{"compound": "Mg2NbGa4", "space_group": "I4/mmm", "method": "DFT-r2SCAN", "partial DOS of Nb 4d states at EF per eV and Nb atom": 0.80, "partial DOS of Ga 4s states at EF per eV and Ga atom": 0.049, "partial DOS of Ga 4p states at EF per eV and Ga atom": 0.35}
{"compound": "ScNbAl4", "space_group": "F-43m, #216", "method": "DFT-r2SCAN", "partial DOS of Sc 3d states at EF per eV and Sc atom": 0.072, "partial DOS of Nb 4d states at EF per eV and Nb atom": 0.24, "partial DOS of Al 3p states at EF per eV and Al atom": 0.014}
{"compound": "Ba3Y2OsO9", "space_group": "P-3m1, #164", "method": "DFT-r2SCAN", "partial DOS of Ba 5d states at EF per eV and Ba atom": 0.076, "partial DOS of Y 4d states at EF per eV and Y atom": 0.035, "partial DOS of Os 5d states at EF per eV and Os atom": 2.58, "partial DOS of O 2p states at EF per eV and O atom": 0.30}
{"compound": "Ti10GaSb5", "space_group": "I422", "method": "DFT-r2SCAN", "partial DOS of Ti 3d states at EF per eV and Ti atom": 1.27, "partial DOS of Ga 4s states at EF per eV and Ga atom": 0.004, "partial DOS of Ga 4p states at EF per eV and Ga atom": 0.12, "partial DOS of Sb 5s states at EF per eV and Sb atom": 0.007, "partial DOS of Sb 5p states at EF per eV and Sb atom": 0.064}
{"compound": "AgIn3Bi", "space_group": "P21/m, #11", "method": "r2SCAN+rVV10", "partial DOS of Ag 4d states at EF per eV and Ag atom": 0.048, "partial DOS of In 5s states at EF per eV and In atom": 0.11, "partial DOS of In 5p states at EF per eV and In atom": 0.31, "partial DOS of Bi 6s states at EF per eV and Bi atom": 0.035, "partial DOS of Bi 6p states at EF per eV and Bi atom": 0.53}
{"compound": "Ag3SeF2", "space_group": "Immm", "method": "DFT-r2SCAN", "partial DOS of Ag 4d states at EF per eV and Ag atom": 0.18, "partial DOS of Se 4p states at EF per eV and Se atom": 0.65, "partial DOS of F 2p states at EF per eV and F atom": 0.075}
{"compound": "Y2Pt2Ga", "space_group": "C2/c, #15", "method": "DFT-r2SCAN", "partial DOS of Y 4d states at EF per eV and Y atom": 0.73, "partial DOS of Pt 5d states at EF per eV and Pt atom": 0.17, "partial DOS of Ga 4s states at EF per eV and Ga atom": 0.030, "partial DOS of Ga 4p states at EF per eV and Ga atom": 0.58}
{"compound": "Ti5NiIr4", "space_group": "P4/mmm", "method": "DFT-r2SCAN", "partial DOS of Ti 3d states at EF per eV and Ti atom": 1.23, "partial DOS of Ni 3d states at EF per eV and Ni atom": 0.83, "partial DOS of Ir 5d states at EF per eV and Ir atom": 0.36}
{"compound": "MgCoGa5", "space_group": "P4/mmm, #123", "method": "DFT-r2SCAN", "partial DOS of Co 3d states at EF per eV and Co atom": 0.86, "partial DOS of Ga 4s states at EF per eV and Ga atom": 0.092, "partial DOS of Ga 4p states at EF per eV and Ga atom": 0.26}
{"compound": "Zr5Ir6Zn", "space_group": "Immm, #71", "method": "DFT-r2SCAN", "partial DOS of Zr 4d states at EF per eV and Zr atom": 0.77, "partial DOS of Ir 5d states at EF per eV and Ir atom": 0.31, "partial DOS of Zn 3d states at EF per eV and Zn atom": 0.008}
{"compound": "YZrGa", "space_group": "P4/nmm, #129", "method": "DFT-r2SCAN", "partial DOS of Y 4d states at EF per eV and Y atom": 0.59, "partial DOS of Zr 4d states at EF per eV and Zr atom": 1.07, "partial DOS of Ga 4s states at EF per eV and Ga atom": 0.020, "partial DOS of Ga 4p states at EF per eV and Ga atom": 0.45}
{"compound": "TiVSb", "space_group": "I4/mmm, #139", "method": "DFT-r2SCAN", "partial DOS of Ti 3d states at EF per eV and Ti atom": 1.04, "partial DOS of V 3d states at EF per eV and V atom": 0.66, "partial DOS of Sb 5s states at EF per eV and Sb atom": 0.005, "partial DOS of Sb 5p states at EF per eV and Sb atom": 0.065}
{"compound": "Mg2Pd6H", "space_group": "Fm-3m, #225", "method": "DFT-r2SCAN", "partial DOS of Pd 4d states at EF per eV and Pd atom": 0.81, "partial DOS of H 1s states at EF per eV and H atom": 0.065}
{"compound": "La2NiGe", "space_group": "P21/m, #11", "method": "DFT-r2SCAN", "partial DOS of La 5d states at EF per eV and La atom": 0.92, "partial DOS of La 4f states at EF per eV and La atom": 0.078, "partial DOS of Ni 3d states at EF per eV and Ni atom": 0.37, "partial DOS of Ge 4s states at EF per eV and Ge atom": 0.019, "partial DOS of Ge 4p states at EF per eV and Ge atom": 0.32}
{"compound": "half-Heusler MgCuSb", "space_group": "F-43m, #216", "method": "DFT-r2SCAN", "partial DOS of Cu 3d states at EF per eV and Cu atom": 0.045, "partial DOS of Sb 5s states at EF per eV and Sb atom": 0.017, "partial DOS of Sb 5p states at EF per eV and Sb atom": 0.13}
{"compound": "Ag3Ge4Te8", "space_group": "C2/m, #12", "method": "r2SCAN+rVV10", "partial DOS of Ag 4d states at EF per eV and Ag atom": 0.16, "partial DOS of Ge 4s states at EF per eV and Ge atom": 0.18, "partial DOS of Ge 4p states at EF per eV and Ge atom": 0.13, "partial DOS of Te 5s states at EF per eV and Te atom": 0.016, "partial DOS of Te 5p states at EF per eV and Te atom": 0.59}